Calculated properties

Formula  Space group  System  measured  Method  Remark  Result
Sr3SbP  Pnma  -  -  r2SCAN+rVV10  -  formation energy relative to the convex hull 0.0 meV atom⁻¹; E<sub>coh</sub> per atom 3.71 eV/atom; density 3.82 g/cm^3; formation energy with SOC -1.278 eV/atom
Sr4ZnCdSn4O2S12  P-4  -  -  MACE-MPA-0 (machine-learned potential)  without LO-TO splitting  maximum zone-center phonon frequency (no LO-TO splitting) 624 cm^-1
Pb<sub>3</sub>Te<sub>2</sub>At<sub>2</sub>  C2/m  -  -  r2SCAN+rVV10  -  band center ε_5p − E<sub>VBM</sub> of occupied Te states -1.82 eV; At 6p electron count per atom (filled states) 5.2; band center ε_6p − E<sub>VBM</sub> of occupied At states -2.15 eV
AgSbO<sub>2</sub>  Pnma  -  -  DFT (r2SCAN)  -  bulk elastic modulus 19 GPa
Sc6Zn5Ga  Cmmm  -  -  DFT (r2SCAN)  -  CIE 1976 lightness 76; color coordinate a* 2; b* coordinate in CIELAB colour space 3; CIELAB chroma C* 4
YMoN<sub>3</sub>  Ama2  electrons as charge carriers  -  r2SCAN with spin–orbit coupling  The undoped crystal's own electrons and holes change the coefficient by 10 μV/K or more up to 10¹⁸ per cm³ at 900 K, and the second set's often at heavier doping and lower temperature too. Those values hang on the gap, and on giving electrons and holes the same relaxation time. r2SCAN usually makes a gap too narrow. HSE06 gives these bands a gap of 1.98 eV  Seebeck coefficient at 600 K and a carrier concentration of 1e+18 cm⁻³ -613 uV/K; Seebeck coefficient at 600 K and a carrier concentration of 1e+19 cm⁻³ -415 uV/K; Seebeck coefficient at 600 K and a carrier concentration of 1e+20 cm⁻³ -218 uV/K; Seebeck coefficient at 600 K and a carrier concentration of 1e+21 cm⁻³ -51 uV/K
AgCuSe<sub>3</sub>  C2/c  -  -  DFT (r2SCAN)  -  formation energy from the elements -0.02 eV/atom
Sr2Cu5Zn5  Pmmm  -  -  DFT (r2SCAN)  -  mean net atomic charge of Sr from Bader analysis 1.33 e; mean net atomic charge of Cu from Bader analysis -0.37 e; mean net atomic charge of Zn from Bader analysis -0.16 e
BaGaSnH  P3m1  La on Ba's site, in equilibrium with the phases into which the crystal would decompose  -  r2SCAN with HSE06 band edges  -  formation energy for E<sub>F</sub> in the middle of the band gap 0.62 eV
Bi<sub>6</sub>MgO<sub>8</sub>(SO<sub>4</sub>)<sub>2</sub>  C2  O vacancy (V<sub>O</sub>), Wyckoff position 2b at (0, 0.28, 0.5), most favourable chemical potential limit for the defect  -  r2SCAN with HSE06 band edges  further charges may be stable  formation energy at the VBM for charge state +2 -3.66 eV; formation energy at the VBM for charge state +1 -0.67 eV; formation energy at the VBM for charge state 0 1.71 eV
perovskite SrFeO<sub>3</sub>  -  -  ordered moment 2.7 μB (cubic perovskite, for Fe, spiral order, near-stoichiometric oxygen)  hybrid DFT (HSE06)  -  density of states N(E) averaged over approximately E<sub>F</sub> ± 0.4 eV 0.080 states/eV per atom; DOS spin polarization near E<sub>F</sub> 98.74 %; largest local magnetic moment (spin contribution) 3.638 μB
MgNbFeCo  P4/nmm  (1,1) superlattice  -  MACE-MPA-0 (machine-learned potential)  -  bulk elastic modulus 167 GPa
Zn4Se3S  R3m  holes  -  HSE06 with spin–orbit coupling  -  maximum S²σ/τ at 300 K 3.7 ×10¹⁰ W/(m K² s)
BiSF  -  O atom occupying a S lattice site (O<sub>S</sub>) in a sheet, with 25% oxygen  -  MS0  doubtful  ionization energy 7.11 eV
ordered Sr<sub>2.5</sub>Ca<sub>0.5</sub>Ag<sub>2</sub>Zn  C2/m  at 4 GPa  -  DFT (r2SCAN)  -  maximum distance from Zn to its first-shell neighbors 3.235 Å; volumetric change -9.800 %
Si<sub>3</sub>Ge(210) [diamond structure (310)] on AgAlSe<sub>2</sub>(110)  -  -  -  r2SCAN+rVV10  -  work of separation per unit area 1.30 J/m²; minimum distance across the interface d<sub>min</sub> 2.33 Å; interface dipole potential -0.0784 eV
YNbFe<sub>2</sub>  P4/mmm  -  -  r2SCAN with spin–orbit coupling  -  orbital magnetic moment of yttrium with spins along c -0.003 μB; orbital magnetic moment of niobium with spins along c -0.009 μB; orbital magnetic moment of iron with spins along c 0.046 μB; Y orbital moment for magnetization along the b axis -0.003 μB; Nb orbital moment for magnetization along the b axis -0.014 μB
Cd<sub>3</sub>Pt<sub>4</sub>In  I4/mmm  -  -  PET-OMAD-S (machine-learned potential)  -  Hill-averaged shear modulus G<sub>H</sub> 51.76 GPa; modulus of elasticity (Hill average) 139.8 GPa; second-order elastic constant C<sub>11</sub> 206.4 GPa; second-order elastic constant C<sub>12</sub> 121.2 GPa; second-order elastic constant C<sub>13</sub> 136.3 GPa; second-order elastic constant C<sub>33</sub> 206.9 GPa
FeIn<sub>2</sub>S<sub>4</sub>  I-42m  -  -  r2SCAN+rVV10  -  specific heat at constant volume at 298 K 0.383 kJ/(kg K)
Ba<sub>3</sub>AcSb<sub>3</sub>  Cc  -  -  r2SCAN+rVV10  -  NN Ac–Sb separation 3.34 Å; NN Ba–Sb separation 3.43 Å
Mg<sub>5</sub>Ag<sub>4</sub>Au  P4/mmm  -  -  DFT (r2SCAN)  metallic, and in good metals electrons carry most of the heat  bulk-to-shear modulus ratio 2.37; longitudinal sound velocity v<sub>L</sub> 4.10 km s⁻¹; transverse elastic wave velocity v<sub>t</sub> 2.13 km s⁻¹; Debye velocity 2.38 km s⁻¹; Debye characteristic temperature 271 K; κ<sub>L</sub>,min 0.68 W m⁻¹ K⁻¹
AuSb<sub>3</sub>  Cmmm  -  -  r2SCAN+rVV10  -  Au 5d electron count per atom (filled states) 9.6; gold 5d band centre (filled states only, Fermi level at zero) -4.96 eV; Sb 5s electron count per atom (filled states) 1.8; antimony 5s band centre (filled states only, Fermi level at zero) -9.27 eV; Sb 5p electron count per atom (filled states) 3.3; antimony 5p band centre (filled states only, Fermi level at zero) -3.35 eV
Ag2W2O7  P-1  (011) surface, ending in Ag over O, from the bulk band edges  -  hybrid DFT (HSE06)  -  surface EA 3.39 eV
BaAg2GeSe2S2  C2  -  -  r2SCAN+rVV10  -  Ag 4d electron count per atom (filled states) 9.8; band center ε_4d − E<sub>VBM</sub> of occupied Ag states -4.30 eV; Ba 5p electron count per atom (filled states) 6.0; band center ε_5p − E<sub>VBM</sub> of occupied Ba states -13.60 eV; Ge 4s electron count per atom (filled states) 1.2; band center ε_4s − E<sub>VBM</sub> of occupied Ge states -11.07 eV